DFT results

CoGeLi2S4 [Pc], T = 300 K / DFT (r2SCAN) / lattice thermal conductivity κ_L in the a direction 11 W m-1 K-1 / κ_L along b 9.6 W m-1 K-1 / κ_L,c 9.7 W m-1 K-1
Ca3O7Sc2 [I4/mmm] / SCAN+rVV10 / cell volume per atom 13.5 Å³/atom
Zr3TiS8 [P1] / PET-OMAD-S (machine-learned potential) / cell volume per atom 19.2 Å³/atom
Au3CoY4 [P4/mmm] / r²SCAN + spin-orbit coupling / magnetocrystalline anisotropy K 0.66 MJ/m³ / anisotropy energy E_ani 0.73 meV per magnetic atom / spin part of the magnetisation 0.06 T
Cd4MgTe5 [I-4m2], hole transport / r²SCAN + spin-orbit coupling / thermoelectric power (TEP) at 600 K with doping of 1e+18 per cubic centimetre 573 μV K⁻¹ / thermoelectric power (TEP) at 600 K with doping of 1e+19 per cubic centimetre 376 μV K⁻¹ / thermoelectric power (TEP) at 600 K with doping of 1e+20 per cubic centimetre 188 μV K⁻¹ / thermoelectric power (TEP) at 600 K with doping of 1e+21 per cubic centimetre 62 μV K⁻¹
amorphous SnO2, point defect Mo_Sn, mean of the individual site values / hybrid DFT (HSE06) (remark: this method failed its lab check; a learned potential made the glass; only 2 of 6 sites gave a value) / (-/0) CTL above the VBM 3.39 eV / (-/0) CTL below the CBM -1.01 eV / (-/+) CTL above the VBM 3.23 eV / (-/+) CTL below the CBM -0.86 eV
Rh3V2(110) [Immm], 6.5 Å thick layer / r²SCAN+SOC / D(E) averaged from about 0.2 eV below to about 0.2 eV above E_F 0.855 states/eV per atom
rock-salt PbSe [Fm-3m], (110) plane strained biaxially by -0.5% / rev-vdW-DF2 / lowest optical-branch frequency at the BZ center (negative for an imaginary mode) 47.19 cm-1
Cl3O10Se2Tb5 [C2/m] / DFT (r2SCAN) / c_v at 298 K 0.334 J/g·K
Cm4Zr3TiO14 [R-3m] / r²SCAN shifted to the HSE06 gap / E_onset (direct absorption, α = 1/μm) 4.50 eV / calculated onset–gap separation (E_onset − E_gap) 0.43 eV / E_onset (direct absorption, α = 10/μm) 5.19 eV / α_dir(589 nm) 0.00 per μm / maximum theoretical PV efficiency for a 0.5-micrometer-thick absorber (direct absorption only) 0.0 %
infinite-layer CuO2Sr [P4/mmm], point defect Pb_Sr, 1 in every 8 substituted / hybrid DFT (HSE06) / D(E) averaged from about 0.4 eV below to about 0.4 eV above E_F 0.145 states/eV per atom
Ca12Be17O29 [F-43m] / hybrid DFT (HSE06) / calculated E_gap 5.05 eV